- tetragonal Au1 Fe2 N1 Ni1 (P4/mmm, no. 123): r²SCAN resistivity–mean free path product along the worst axis 33.2 ×10⁻¹⁶ Ω m²
- monoclinic Cu1 Sc1 Se3 Tl1 (P2₁/m, no. 11): r2SCAN+rVV10 resistivity–mean free path product along the worst axis 110 ×10⁻¹⁶ Ω m²
- trigonal In1 Pd4 Sn1 Sr2 (P3̄m1, no. 164): r²SCAN resistivity–mean free path product along the worst axis 41.3 ×10⁻¹⁶ Ω m²
- orthorhombic Ga5 Ir3 Sc2 (Cmc2₁, no. 36): r²SCAN resistivity–mean free path product along the worst axis 64.0 ×10⁻¹⁶ Ω m²
- trigonal Bi1 In2 Sn2 (P3̄m1, no. 164): r2SCAN+rVV10 resistivity–mean free path product along the worst axis 11.3 ×10⁻¹⁶ Ω m²
- tetragonal Pt9 Sc2 Ti1 (P4/mmm, no. 123): r²SCAN resistivity–mean free path product along the worst axis 16.7 ×10⁻¹⁶ Ω m²
- Cu2Ti5S10 (P-1): r²SCAN resistivity–mean free path product along the worst axis 58.1 ×10⁻¹⁶ Ω m²
- orthorhombic Ca2 Ge1 Pt1 (Amm2, no. 38): r²SCAN resistivity–mean free path product along the worst axis 64.9 ×10⁻¹⁶ Ω m²
- godlevskite (Ni₉S₈): r²SCAN resistivity–mean free path product along the worst axis 45.0 ×10⁻¹⁶ Ω m²
- CePt2Al2 (P4/nmm): r²SCAN resistivity–mean free path product along the worst axis 34.9 ×10⁻¹⁶ Ω m²
- monoclinic Au1 Ge5 Te4 (Cm, no. 8): r2SCAN+rVV10 resistivity–mean free path product along the worst axis 39.1 ×10⁻¹⁶ Ω m²
- orthorhombic Ca3 Pt1 (Pnma, no. 62): r²SCAN resistivity–mean free path product along the worst axis 37.9 ×10⁻¹⁶ Ω m²